DFT results

r²SCAN run on actinium plutonium oxide (Ac6PuO12) (R-3) finished: magnetic moment = 2.00 μB/formula unit
r2SCAN+rVV10 run on V2Mo2O11 (R-3m) finished: net magnetic moment = 0.00 μB/formula unit
PBEsol run on vanadium chloride (VCl3) (P-31m) (remark: another spin order may be lower) finished: magnetic moment per formula unit = 2.0 μB
MS-B86bl run on R-phase BiFeO3 finished: net magnetic moment = 0.00 μB/formula unit
r2SCAN+rVV10 run on AsP (Cmc2_1) finished: magnetic moment = 0.00 μB per formula unit
r²SCAN run on Mn2SbTeTl (P3m1) finished: total spin moment = 0.00 μB per formula unit
HSE06 run on intermetallic MnCoPt4Ni8 (P-1) (remark: doubtful: the run may have ended in a false, metastable or unconverged electronic or spin state; another spin order may be lower) finished: total magnetic moment = 14.07 μB per formula unit
HSE06 run on BeNb2O8Si (I-4m2) finished: total magnetic moment = 0.00 μB/formula unit
r²SCAN run on intermetallic Ba2Ca2Ga3 (C2/m) finished: net moment per formula unit = 0.33 μB
r²SCAN run on intermetallic HfTi4Ir (C2/m) finished: total spin moment = 0.00 μB per formula unit
r²SCAN run on Y3MnAl3Ga2 (P-62m) (remark: another spin order may be lower) finished: magnetic moment per formula unit = 2.88 μB
r²SCAN run on intermetallic TiV3Ga2 (C2/m) finished: total spin moment per formula unit = 0.00 μB
r2SCAN+U run on BMg2O5V (Pbam) finished: total magnetic moment per formula unit = 0.00 μB
PBEsol run on europium ruthenium hydride (Eu2RuH6) (Fm-3m) finished: total magnetic moment = 13.97 μB/formula unit
r²SCAN run on barium titanium oxide (BaTiO3) (Cmc2_1) finished: net magnetic moment = 0.00 μB per formula unit
PBEsol run on Fe4PtNi (P2/m) (remark: another spin order may be lower) finished: total spin moment = 11.10 μB per formula unit
r2SCAN+U run on Cr(BF4)F (C2/c) (remark: the magnetic order is undecided) finished: net moment per formula unit = 4.00 μB
r2SCAN+rVV10 run on As3Ga4P (P-43m) finished: net magnetic moment = 0.00 μB per formula unit
HSE06 run on thulium silver telluride (TmAgTe2) (R-3m) (remark: other calculations of this phase find no net moment) finished: magnetic moment = 1.62 μB per formula unit
r²SCAN run on C3Mn2SiTi2 (P6_3/mmc) finished: magnetic moment per formula unit = 0.00 μB
rev-vdW-DF2 run on manganese gallium sulfide (Mn2Ga2S5) (P6_3/mmc) (remark: not the ground state) finished: magnetic moment = 8.35 μB/formula unit
r2SCAN+U run on chromium fluoride (CrF3) (Pnma) finished: magnetic moment = 0.00 μB per formula unit
PBEsol run on Li2LuNi (Cmcm) finished: magnetic moment per formula unit = 0.00 μB
r2SCAN+rVV10 run on palladium germanide (Pd25Ge9) (P-3) finished: magnetic moment per formula unit = 0.00 μB
r²SCAN run on AsNb7O48Pb16Ti4Zn4 (Cm) finished: magnetic moment = 0.00 μB per formula unit
r²SCAN run on intermetallic MnCu2Ga (Fm-3m) finished: total spin moment = 3.85 μB per formula unit
r²SCAN run on Ba2CaIrO6 (Fm-3m) (remark: not the ground state) finished: total magnetic moment = 0.00 μB/formula unit
SOGGA11 run on intermetallic FeNi6Al (P4/mmm) finished: total spin moment = 5.10 μB per formula unit
r²SCAN run on C3Se2Y6 (C2/m) finished: total spin moment per formula unit = 0.94 μB
PBE run on Fe5Al3O12 (P1) finished: net moment = 15.0 μB/formula unit
PBE run on tantalum osmium boride (Ta4Os2B3) (Cmcm) finished: magnetic moment = 0.00 μB/formula unit
LAK run on NbMoTi2O8 (C222) (remark: another spin order may be lower) finished: total spin moment = 3.0 μB/formula unit